With r2SCAN meta-GGA, we obtain for ScV2O4 (I4_1/amd) a critical temperature for antiferromagnetic order of 343 K, a magnetic transition temperature from mean-field theory (MFT) of 532 K, a T_CW of -279 K, a bandwidth of spin-wave excitations of 151 meV, a maximum magnon propagation speed of 30 km s⁻¹ and a lowest magnon velocity of 25 km s⁻¹.
Calculations on Ba2YMnS5 (Cmc21) with r2SCAN meta-GGA (remark: With all its spins parallel, the crystal lies 25 meV per spin above this order in r2SCAN+rVV10, which is far less than in the model. So its spins don't follow the model, and none of these values can be relied on) yield a critical temperature for antiferromagnetic order of 95 K, a magnetic transition temperature from mean-field theory (MFT) of 272 K, a T_CW of -216 K, a bandwidth of spin-wave excitations of 37 meV and a maximum magnon propagation speed of 21 km s⁻¹.
Calculations on SrLaMg2Co (P4/mmm) with r2SCAN meta-GGA yield a critical temperature for antiferromagnetic order of 154 K, a magnetic transition temperature from mean-field theory (MFT) of 201 K, a T_CW of -109 K, a bandwidth of spin-wave excitations of 255 meV and a maximum magnon propagation speed of 110 km s⁻¹.
Calculations on Gd4N2Se3 (C2/m) with r2SCAN meta-GGA yield a critical temperature for antiferromagnetic order of 10 K, a magnetic transition temperature from mean-field theory (MFT) of 15 K, a T_CW of -21 K, a bandwidth of spin-wave excitations of 1.4 meV, a maximum magnon propagation speed of 0.65 km s⁻¹ and a lowest magnon velocity of 0.25 km s⁻¹.